formula, space group, case, functional, remark, result
C₁₂H₁₆CoN₆O₂S₂, "P1̄, triclinic", -, r²SCAN+rVV10, -, 45 component of the elastic stiffness tensor in Voigt notation 2.1 GPa; 46 component of the elastic stiffness tensor in Voigt notation 2.2 GPa; 56 component of the elastic stiffness tensor in Voigt notation 3.1 GPa
Ga₂InN₃, "I4̄m2, tetragonal", -1.5% uniaxial strain along [001], SCAN+rVV10, -, mean atomic volume 12.6 Å3/atom
Pd3Au3Al, Cmmm, -, r2SCAN, -, Bader partial charge averaged over Pd sites -0.42 e; Bader partial charge averaged over Au sites -0.25 e; Bader partial charge averaged over Al sites 2.00 e
ZrYB₄, "P6/mmm, hexagonal", -, PBEsol, -, "elastic constant C33 393.4 GPa; elastic constant C44 213.1 GPa; unscreened plasma energy averaged over polarisation directions 5.229 eV; ab-plane unscreened plasma frequency 5.441 eV; ħω_p,c 4.777 eV; ρ × λ (directional average) 12.66 10⁻¹⁶ Ω m²"
CrPd8, I4/mmm, spins alternating (110) planes, PBEsol, -, electronic DOS in a window of about ±0.4 eV centered on the Fermi energy 1.353 states/eV per atom; largest atomic spin magnetic moment 2.540 μ_B; energy relative to the FM-initialized state -0.11 meV per Cr atom
Ir4Mn, C2/m, at 8 GPa, WC, -, calculated bandgap energy 0.00 eV
Ni₄LuGe, "F4̄3m, cubic", -, PET-OMat-S (machine-learned potential), -, lowest optical phonon frequency at Γ (imaginary shown as negative) -32.77 cm-1
In₂SrBa₂O₆, "I4/mmm, tetragonal", no spin, HSE06, -, mean atomic volume 16.5 Å3/atom
C₇H₁₀O₆, "P2₁, monoclinic", -, r²SCAN+rVV10, -, calculated bandgap energy 4.90 eV
PdSrO₃, "C222₁, orthorhombic", -, r2SCAN, -, mean atomic volume 13.0 Å3/atom
Ga₂Nb, "Pnma, orthorhombic", -, r2SCAN, -, heat of formation -0.38 eV atom⁻¹
film of monoclinic HfS₃(001) on orthorhombic V₂MoO₈(010), -, -, r²SCAN+rVV10 with HSE06 band edges, -, valence band lineup (HfS₃ measured from V₂MoO₈) 0.69 eV; conduction band lineup (HfS₃ measured from V₂MoO₈) 0.68 eV
Ti2BeB3, P6/mmm, spin-orbit: if heavy, "phonons alone in r²SCAN, at 300 K", -, "resistivity due to electron-phonon scattering at 300 K 10.10 uOhm cm; electronic mean free path ℓ at T = 300 K from r²SCAN, with any spin–orbit coupling correction included 14.7 nm"
InZnAg₂, "P4mm, tetragonal", -, r2SCAN, -, absorption cross section per unit volume of a small sphere in water from 400 to 700 nm 10 μm²/μm³; absorption cross section per unit volume of a small sphere in water from 700 to 1350 nm 2.6 μm²/μm³
Hf₅Te₄, "I4/m, tetragonal", +0.5% biaxial strain in the (001) plane, r2SCAN, -, electronic DOS in a window of about ±0.2 eV centered on the Fermi energy 0.530 states/eV per atom; energy relative to the unstrained structure 0.467 meV per atom; mean in-plane stress (negative in compression) 0.492 GPa
Ba₃AlB₃O₉, "R3̄, rhombohedral", -, r2SCAN, -, Ba 5p electron count per atom (filled states) 5.9; normalized first moment of the occupied Ba 5p projected density of states about the VBM -10.58 eV; Al 3p electron count per atom (filled states) 0.7; normalized first moment of the occupied Al 3p projected density of states about the VBM -4.74 eV; B 2p electron count per atom (filled states) 1.1; normalized first moment of the occupied B 2p projected density of states about the VBM -4.20 eV
SnAg₂Ca₅, "I4/mcm, tetragonal", -, r2SCAN, -, unscreened free-carrier plasma energy ħω_p 2.02 eV; lowest bare plasma energy over all polarisations 1.96 eV; lowest plasmon excitation energy 10.35 eV; −ε_1/ε_2 at 633 nm 0.53; solar absorptance α_s (opaque) 41 %; visible light transmission (VLT) through a 10 nm film 39 %
Y2Zn2Te, R-3m, -, r2SCAN, -, B_0 66 GPa
GeAsTe glass (atomic ratio Ge:As:Te = 32:24:44), -, -, r2SCAN, a learned potential made the glass, ε_s 21.653
SrIrIn4, Pmma, "neutral Ir vacancy, Ir-rich", r2SCAN, -, E_f (unrelaxed) 1.66 eV; ΔM_tot 0.0 μ_B
PtSc₂Ge₂, "P4/mbm, tetragonal", -, r2SCAN, -, real part of the dielectric function at 633 nm 9.2; Im(ε) at 633 nm 15
ferroelectric NbLiO₃, "R3c, rhombohedral", Nb-on-Li antisite defect, DD-RSH-CAM, -, (+4/+3) thermodynamic transition level above the valence band edge 4.36 eV; (+4/+3) thermodynamic transition level below the conduction band edge 1.85 eV; (+3/+2) thermodynamic transition level above the valence band edge 4.63 eV; (+3/+2) thermodynamic transition level below the conduction band edge 1.58 eV
SnPbSSe, "R3̄m, rhombohedral", -2% biaxial strain in the (0001) plane, PET-MAD-S 1.6 (machine-learned potential), -, lowest optical phonon frequency at Γ (imaginary shown as negative) 10.23 cm-1
Sc₆As₂P₃Se, "C2/m, monoclinic", -, r2SCAN, -, elastic shear modulus 68.0 GPa; Young modulus 166 GPa; lateral contraction ratio ν 0.22; density 4.18 g/cc; bulk modulus 97.3 GPa; A^U 0.28